Simulation summary

Formula	Symmetry	Theory	Result
Ti4IrAu	P4/mmm	PBEsol	volume of the conventional unit cell (Z = 1) 94.67 Å³; volume per atom 15.78 Å³
TaFeCoAl	F-43m	r2SCAN	volume of the conventional unit cell 208.5 Å³; number of atoms in the cell 16
SnP2S6	R3	r2SCAN+rVV10	volume of the conventional unit cell (hexagonal axes) 610.7 Å³; number of atoms in the cell 27
Cs2GeI4Cl2	I4/mmm	r2SCAN+rVV10	volume of the conventional unit cell 684.9 Å³; number of formula units Z 2